Computed values

r2SCAN predicts that GeK2Pt [P-3m1, #164] has a unit cell volume (Z = 1) of 131.0 Å³.

r2SCAN gives Al4As4SZn [R3m, #160] a unit cell volume (hexagonal axes) of 668.6 Å³ and a number of formula units Z of 3.

PBEsol gives Be4Te3Se [P-43m] a unit cell volume of 166.0 Å³, a number of formula units Z of 1 and a volume per atom of 20.76 Å³.

LDA gives L12 scandium trialuminide [Pm-3m, #221] a unit cell volume of 65.66 Å³ and a number of atoms in the cell of 4.